At the DFT-PBEsol level, Ga6PSb5 (P3m1) shows a cell volume (12 atoms) of 324.6 Å³.
According to DFT (r2SCAN), Ni2YB2C (I4/mmm, No. 139) has a cell volume of 128.9 Å³ and a number of formula units Z of 2.
According to HSE06+D3, GeS2 (P21/c, No. 14) has a cell volume (Z = 4) of 306.8 Å³ and a volume per atom of 25.56 Å³.
According to DFT (r2SCAN), TiPtB (titanium platinum boride) (P-3m1, No. 164) has a cell volume (6 atoms) of 72.84 Å³.
At the DFT-PBEsol level, Ga2InNAs2 (P1, No. 1) shows a cell volume (Z = 1) of 118.5 Å³.
According to SevenNet-l3i5+D3(BJ) (machine-learned potential), Ga3AlAs2P2 (Cm) has a cell volume (16 atoms) of 341.6 Å³.
According to r2SCAN+U, TlPu2Br6 (thallium plutonium bromide) (P-31m, No. 162) has a cell volume of 355.9 Å³ and a number of formula units Z of 1.
According to r2SCAN+rVV10, RbAuUTe3 (Cmcm) has a cell volume (24 atoms) of 800.2 Å³.
According to r2SCAN+rVV10, CdP2 (Cmc21) has a cell volume of 526.3 Å³, a number of formula units Z of 8 and a volume per atom of 21.93 Å³.
According to DFT-PBEsol, AlB2-type ZrB2 has a cell volume (3 atoms) of 30.23 Å³.
According to HSE06+D3, CdCl2-type CoCl2 (remark: D3 may have made this false) has a cell volume (hexagonal axes, 9 atoms) of 184.7 Å³.
According to r2SCAN0, NaH (Fm-3m) has a cell volume of 109.4 Å³ and a number of atoms in the cell of 8.
According to vdW-DF-cx, Pb2ZnTe3 (lead zinc telluride) (P-3m1, No. 164) has a cell volume (Z = 1) of 183.4 Å³ and a volume per atom of 30.56 Å³.
At the DFT (r2SCAN) level, CsNa2Sb (cesium sodium antimonide) (R-3m, No. 166) shows a cell volume (hexagonal axes, 12 atoms) of 468.1 Å³.
At the DFT (LDA) level, Sr2PtP (strontium platinum phosphide) (Amm2, No. 38) shows a cell volume of 199.2 Å³, a number of atoms in the cell of 8 and a volume per atom of 24.89 Å³.
At the DFT (r2SCAN) level, Hg4CaS3Te2 (R3m, No. 160) shows a cell volume (hexagonal axes, Z = 3) of 924.5 Å³ and a volume per atom of 30.82 Å³.
According to DFT-PBE, γ-Ge3N4 (Fd-3m) has a cell volume (Z = 8) of 574.2 Å³.
At the r2SCAN+U level, Mn2Nb3VO12 (manganese niobium vanadium oxide) (Pc, No. 7) shows a cell volume (36 atoms) of 411.8 Å³ and a volume per atom of 11.44 Å³.
According to r2SCAN+rVV10, intermetallic Ca5Mn2AgBi5 (C2, No. 5) has a cell volume of 769.1 Å³ and a number of formula units Z of 2.
According to PET-OMat-S (machine-learned potential), HfNb6N7 (R-3m) has a cell volume (hexagonal axes, Z = 3) of 468.8 Å³.
According to r2SCAN+rVV10, In2HfS3 (indium hafnium sulfide) (P21/m, No. 11) has a cell volume of 290.9 Å³ and a number of formula units Z of 2.
According to DFT-PBEsol, Al4BP5 (R3m) has a cell volume (hexagonal axes, Z = 3) of 561.2 Å³ and a volume per atom of 18.71 Å³.
According to DFT (r2SCAN), intermetallic Sr3MgZn3 (Cmcm, No. 63) has a cell volume (28 atoms) of 828.2 Å³.
At the r2SCAN+rVV10 level, K3Mn2OsH9 (potassium manganese osmium hydride) (P63/mmc, No. 194) shows a cell volume of 435.3 Å³ and a number of formula units Z of 2.
At the DFT-PBEsol level, AgInZrS4 (Imma) shows a cell volume (Z = 4) of 616.3 Å³.
According to PET-MAD-S 1.6 (machine-learned potential), Ta4CN (P312, No. 149) has a cell volume (Z = 3) of 243.9 Å³ and a volume per atom of 13.55 Å³.
According to MACE-MPA-0 (machine-learned potential), intermetallic Sn5Bi3 (R3m, No. 160) has a cell volume (hexagonal axes) of 746.5 Å³, a number of formula units Z of 3 and a volume per atom of 31.10 Å³.
At the DFT (r2SCAN) level, Ge3O4 (Pbam) shows a cell volume (14 atoms) of 181.0 Å³.
According to rev-vdW-DF2, HfTi2Te6 (hafnium titanium telluride) (P-31m, No. 162) has a cell volume (Z = 1) of 248.6 Å³.
According to DFT (r2SCAN), Ca2HfNb3Ir4 (C222) has a cell volume of 418.2 Å³ and a number of formula units Z of 2.
According to DFT-PBEsol, Al2In8AsPSb8 (C222, No. 21) has a cell volume of 1277 Å³ and a number of formula units Z of 2.
At the r2SCAN+rVV10 level, FeMgLaCaO6 (Pc, No. 7) shows a cell volume of 221.0 Å³ and a number of formula units Z of 2.